Simulation summary

SrNiSn2 [#62] | r2SCAN | interband ε2 (0.5 eV): 73 | interband ε2 (0.75 eV): 50 | interband ε2 (1 eV): 30 | interband ε2 (1.25 eV): 19 | interband ε2 (1.5 eV): 14 | interband ε2 (2 eV): 12
Cs2RbZnF6 [#225] | r2SCAN | interband ε2 (0.5 eV): 0.00 | interband ε2 (0.75 eV): 0.00 | interband ε2 (1 eV): 0.17 | interband ε2 (1.25 eV): 1.5 | interband ε2 (1.5 eV): 0.49 | interband ε2 (2 eV): 0.00
Mo4AlGeC2 [P-6m2] | r2SCAN | interband ε2 (0.5 eV): 61 | interband ε2 (0.75 eV): 40 | interband ε2 (1 eV): 26 | interband ε2 (1.25 eV): 25 | interband ε2 (1.5 eV): 42 | interband ε2 (2 eV): 17
Ir2ZrIn [Pmmm] | r2SCAN | interband ε2 (0.5 eV): 9.6 | interband ε2 (0.75 eV): 17 | interband ε2 (1 eV): 12 | interband ε2 (1.25 eV): 14 | interband ε2 (1.5 eV): 17 | interband ε2 (2 eV): 21
Sc3RuAl3Si2 [#189] | r2SCAN | interband ε2 (3 eV): 19 | interband ε2 (5 eV): 10
Ca2RhGe2 [P4/mbm] | r2SCAN | interband ε2 (0.5 eV): 12 | interband ε2 (0.75 eV): 17 | interband ε2 (1 eV): 20 | interband ε2 (1.25 eV): 16 | interband ε2 (1.5 eV): 15 | interband ε2 (2 eV): 20
Mg5RhAg4 [#123] | r2SCAN | interband ε2 (3 eV): 6.5 | interband ε2 (5 eV): 2.9
V5Mo [#164] | r2SCAN | interband ε2 (0.5 eV): 155 | interband ε2 (0.75 eV): 96 | interband ε2 (1 eV): 47 | interband ε2 (1.25 eV): 30 | interband ε2 (1.5 eV): 27 | interband ε2 (2 eV): 24
Sr2PdGa2 [#12] | r2SCAN | interband ε2 (0.5 eV): 65 | interband ε2 (0.75 eV): 45 | interband ε2 (1 eV): 30 | interband ε2 (1.25 eV): 23 | interband ε2 (1.5 eV): 18 | interband ε2 (2 eV): 13
YMgAgIn [#216] | r2SCAN | interband ε2 (0.5 eV): 12 | interband ε2 (0.75 eV): 13 | interband ε2 (1 eV): 22 | interband ε2 (1.25 eV): 29 | interband ε2 (1.5 eV): 21 | interband ε2 (2 eV): 15
Zr3Cu4Si4 [#71] | r2SCAN | interband ε2 (0.5 eV): 51 | interband ε2 (0.75 eV): 23 | interband ε2 (1 eV): 20 | interband ε2 (1.25 eV): 20 | interband ε2 (1.5 eV): 20 | interband ε2 (2 eV): 19
BaPd3Au9 [C2/m] | r2SCAN | interband ε2 (3 eV): 11 | interband ε2 (5 eV): 5.5